Q: What does PBEsol+D3(BJ) give for HgSe2Te2Zn3 in Cm, #8?
A: The unit cell volume (16 atoms) is 412.8 Å³ and the volume per atom is 25.80 Å³.

Task: estimate the PET-OMat-S (machine-learned potential) result for PdAuSn8 in C222.
Answer: unit cell volume 514.0 Å³, number of formula units Z 2 and volume per atom 25.70 Å³

Q: What does r2SCAN0 give for Ba24O32Sr7Yb in R3m, #160?
A: The unit cell volume (hexagonal axes, Z = 3) is 3865 Å³ and the volume per atom is 20.13 Å³.

Task: estimate the HSE result for CaO8P2Sn in C2/m, #12.
Answer: unit cell volume (Z = 2) 307.1 Å³

Task: estimate the r²SCAN result for CdGaAlSSe3 in P1.
Answer: unit cell volume (Z = 1) 177.1 Å³ and volume per atom 25.30 Å³

Q: What does GGA-PBEsol give for CdHg4S5 in I-4m2, #119?
A: The unit cell volume is 504.6 Å³, the number of formula units Z is 2 and the volume per atom is 25.23 Å³.

Q: What does r²SCAN give for ErK5Mo4O16 in C2/c, #15?
A: The unit cell volume (Z = 4) is 1728 Å³.

Q: What does PET-OMAD-S (machine-learned potential) give for GaNbO4 in P2/c?
A: The unit cell volume is 127.3 Å³ and the number of atoms in the cell is 12.

Task: estimate the r²SCAN result for Ge6Ir7La4 in Im-3m, #229.
Answer: unit cell volume (Z = 2) 638.9 Å³

Task: estimate the r²SCAN result for Nb5Sn2W in P-4m2, #115.
Answer: unit cell volume 145.9 Å³ and number of formula units Z 1

Task: estimate the GGA-PBEsol result for Ag3Au2In3 in Pmm2, #25.
Answer: unit cell volume (8 atoms) 149.9 Å³

Q: What does r²SCAN give for CaPtSrZn in Amm2, #38?
A: The unit cell volume (8 atoms) is 211.9 Å³.

Task: estimate the r²SCAN result for B2C18F12O4 in C2/c, #15.
Answer: unit cell volume 1937 Å³ and number of atoms in the cell 144

Task: estimate the PBEsol+D3(BJ) result for CCa3Se in Pm-3m, #221.
Answer: unit cell volume (Z = 1) 111.7 Å³

Q: What does MACE-MPA-0 (machine-learned potential) give for Al2As2Ga3Sb3 in I-4m2, #119?
A: The unit cell volume is 543.5 Å³, the number of formula units Z is 2 and the volume per atom is 27.18 Å³.

Q: What does r²SCAN give for La2AgAu in Pmn21?
A: The unit cell volume is 224.1 Å³ and the number of formula units Z is 2.